Calculated properties

At the r2SCAN+rVV10 level, Pt₂MnAsF₃ in Imma shows a largest atomic moment of 3.45 μB, a magnetisation of 0.00 T, a size of the spin polarisation at Fermi level of 0.00 % and a lead of parallel spins over the best other order of -18 meV per magnetic atom. At the r2SCAN+U+rVV10 level, MoAg₃Br₈ in C222 shows a volume of 27.6 Å³/atom. According to DFT-PBEsol, CuMgKS₂ in P2/c (+3% shear, axes [001] and [010]) has a calculated band gap of 2.34 eV. Measurements on CsCl (Pm-3m) find a band gap of 8.3 eV (CsCl type, mostly low-temperature values). According to DD-r2SCANH with spin-orbit coupling, B2 caesium chloride (lattice parameters and atomic positions from r2SCAN+rVV10) has a calculated band gap of 8.42 eV. At the DFT-r2SCAN level, FeCaSrBaSe₆ in P4₂/mmc shows a magnetic moment of 0.32 μB/atom. At the DFT-r2SCAN level, RuMoMg₂ in P4mm shows a quadrupole coupling size (Ru) of 41.3 MHz and a highest NQR line (Ru) of 12.4 MHz. According to DFT-r2SCAN, MoIrO₆ in P2₁/c has a nearest neighbours (Ir–O) of 1.88 Å and a nearest neighbours (Mo–O) of 1.89 Å. At the DFT-r2SCAN level, TlNaCO₃ in C2/m shows a nearest neighbours (C–O) of 1.29 Å, a nearest neighbours (Na–O) of 2.33 Å and a nearest neighbours (Tl–O) of 2.61 Å. According to r2SCAN+rVV10, P-3m1 MgBr2(0001) on Pnma SrGd2O4(100) has a work of separation of 0.215 J/m², a shortest distance across of 3.13 Å and an interface dipole of 0.0859 eV. At the DFT-r2SCAN level, Al₄ZnTi₅ in P4/mmm shows a magnetic moment of 0.20 μB/atom. At the DFT-r2SCAN level, AlZr₃ in Pmmn shows a permittivity at 633 nm (ε1) of 1.8 and a permittivity at 633 nm (ε2) of 26. According to r2SCAN+rVV10, TbCsS₂ in R3̄m (temperature: 600 K) has a lattice thermal conductivity of 1.8 W/(m K), an isotopically pure lattice thermal conductivity of 1.8 W/(m K), a lattice thermal conductivity in 100 nm grains of 1.4 W/(m K), a lattice thermal diffusivity of 1.3 mm²/s, an isochoric heat capacity of 1.42 MJ/(m³ K) and a heat capacity weighted anharmonic linewidth percent of frequency of 3.9.